NiMn2O4 (Imma), start: r²SCAN by DFT (r2SCAN) => E_g (r2SCAN starting point of G0W0) 0.48 eV
KCrS2 (R-3m), start: r²SCAN by DFT (r2SCAN) => E_g (r2SCAN starting point of G0W0) 1.84 eV
CrNbO4 (Cmmm), start: r²SCAN by DFT (r2SCAN) => E_g (r2SCAN starting point of G0W0) 0.61 eV